DFT results

HSE06 hybrid DFT predicts that a niobium-on-gallium substitution (NbGa) in a-Ga$_{0.4}$O$_{0.6}$ (remark: this method failed its lab check; a learned potential made the glass) has a standard deviation of the (+2/+1) trap level above E$_{V}$ among sites of 0.30 eV and a standard deviation of the (+2/0) trap level above E$_{V}$ among sites of 0.22 eV.
HSE06 hybrid DFT gives a carbon interstitial defect (C$_\text{i}$) in a-Si$_{0.3333}$O$_{0.6667}$ (remark: this method failed its lab check; a learned potential made the glass; HSE06 spreads holes too much in silica) a standard deviation of the (+2/+1) trap level above E$_{V}$ among sites of 0.70 eV, a standard deviation of the (+1/0) trap level above E$_{V}$ among sites of 0.27 eV, a standard deviation of the (0/-1) trap level above E$_{V}$ among sites of 0.20 eV, a standard deviation of the (-1/-2) trap level above E$_{V}$ among sites of 0.38 eV and a standard deviation of the (+2/0) trap level above E$_{V}$ among sites of 0.46 eV.
HSE06 hybrid DFT predicts that an antimony-on-aluminum substitution (SbAl) in a-Al$_{0.4}$O$_{0.6}$ (remark: this method failed its lab check; a learned potential made the glass) has a standard deviation of the (+2/+1) trap level above E$_{V}$ among sites of 0.37 eV, a standard deviation of the (+1/0) trap level above E$_{V}$ among sites of 0.54 eV, a standard deviation of the (0/-1) trap level above E$_{V}$ among sites of 0.30 eV and a standard deviation of the (+2/0) trap level above E$_{V}$ among sites of 0.40 eV.
HSE06 hybrid DFT gives a bromine-on-oxygen substitution (BrO) in a-Si$_{0.3636}$N$_{0.1818}$O$_{0.4545}$ (remark: this method failed its lab check in oxides; a learned potential made the glass; HSE06 spreads holes too much in silica; the carrier often lies away from the defect) a standard deviation of the (+1/0) trap level above E$_{V}$ among sites of 0.70 eV.
HSE06 hybrid DFT gives an antimony-on-tungsten substitution (SbW) in a-W$_{0.25}$O$_{0.75}$ (remark: this method failed its lab check; a learned potential made the glass) a standard deviation of the (0/-1) trap level above E$_{V}$ among sites of 0.72 eV, a standard deviation of the (-1/-2) trap level above E$_{V}$ among sites of 0.29 eV, a standard deviation of the (-2/-3) trap level above E$_{V}$ among sites of 0.77 eV and a standard deviation of the (-1/-3) trap level above E$_{V}$ among sites of 0.48 eV.
HSE06 hybrid DFT predicts that a fluorine-on-oxygen substitution (FO) in a-Te$_{0.3333}$O$_{0.6667}$ (remark: this method failed its lab check; a learned potential made the glass; the carrier often lies away from the defect) has a standard deviation of the (0/-1) trap level above E$_{V}$ among sites of 0.17 eV and a standard deviation of the (+1/-1) trap level above E$_{V}$ among sites of 0.11 eV.
HSE06 hybrid DFT gives a copper-on-tantalum substitution (CuTa) in a-Ta$_{0.2857}$O$_{0.7143}$ (remark: this method failed its lab check; a learned potential made the glass; often metastable) a standard deviation of the (-1/-2) trap level above E$_{V}$ among sites of 0.29 eV.
HSE06 hybrid DFT gives a cobalt-on-aluminum substitution (CoAl) in a-La$_{0.2}$Al$_{0.2}$O$_{0.6}$ (remark: this method failed its lab check; a learned potential made the glass) a standard deviation of the (+1/0) trap level above E$_{V}$ among sites of 0.24 eV, a standard deviation of the (0/-1) trap level above E$_{V}$ among sites of 0.18 eV and a standard deviation of the (-1/-2) trap level above E$_{V}$ among sites of 0.22 eV.
HSE06 hybrid DFT gives a germanium-on-scandium substitution (GeSc) in a-Sc$_{0.4}$O$_{0.6}$ (remark: this method failed its lab check; a learned potential made the glass) a standard deviation of the (+1/0) trap level above E$_{V}$ among sites of 0.18 eV, a standard deviation of the (0/-1) trap level above E$_{V}$ among sites of 0.11 eV and a standard deviation of the (+1/-1) trap level above E$_{V}$ among sites of 0.10 eV.
HSE06 hybrid DFT predicts that a carbon interstitial defect (C$_\text{i}$) in a-Y$_{0.4}$O$_{0.6}$ (remark: this method failed its lab check; a learned potential made the glass) has a standard deviation of the (+2/-2) trap level above E$_{V}$ among sites of 0.16 eV.
HSE06 hybrid DFT predicts that interstitial N in amorphous Si2N2O (remark: this method failed its lab check in oxides; a learned potential made the glass) has a standard deviation of the (+1/0) trap level above E$_{V}$ among sites of 0.16 eV, a standard deviation of the (0/-1) trap level above E$_{V}$ among sites of 0.50 eV, a standard deviation of the (-1/-2) trap level above E$_{V}$ among sites of 1.02 eV and a standard deviation of the (+1/-1) trap level above E$_{V}$ among sites of 0.28 eV.
HSE06 hybrid DFT predicts that the oxygen self-interstitial (O$_\text{i}$) in a-Zr$_{0.1667}$Si$_{0.1667}$O$_{0.6667}$ (remark: this method failed its lab check; a learned potential made the glass) has a standard deviation of the (+1/0) trap level above E$_{V}$ among sites of 0.20 eV, a standard deviation of the (0/-1) trap level above E$_{V}$ among sites of 0.21 eV, a standard deviation of the (-1/-2) trap level above E$_{V}$ among sites of 0.49 eV and a standard deviation of the (0/-2) trap level above E$_{V}$ among sites of 0.26 eV.
HSE06 hybrid DFT predicts that an indium-on-titanium substitution (InTi) in a-Sr$_{0.2}$Ti$_{0.2}$O$_{0.6}$ (remark: this method failed its lab check; a learned potential made the glass) has a standard deviation of the (0/-1) trap level above E$_{V}$ among sites of 0.23 eV, a standard deviation of the (-2/-3) trap level above E$_{V}$ among sites of 0.57 eV and a standard deviation of the (-1/-3) trap level above E$_{V}$ among sites of 0.27 eV.
HSE06 hybrid DFT gives a carbon interstitial defect (C$_\text{i}$) in a-Al$_{0.25}$Hf$_{0.125}$O$_{0.625}$ (remark: this method failed its lab check; a learned potential made the glass) a standard deviation of the (-3/-4) trap level above E$_{V}$ among sites of 0.66 eV, a standard deviation of the (+4/+2) trap level above E$_{V}$ among sites of 0.25 eV, a standard deviation of the (+2/0) trap level above E$_{V}$ among sites of 0.34 eV, a standard deviation of the (0/-2) trap level above E$_{V}$ among sites of 0.30 eV, a standard deviation of the (-2/-4) trap level above E$_{V}$ among sites of 0.32 eV and a standard deviation of the (+2/-1) trap level above E$_{V}$ among sites of 0.23 eV.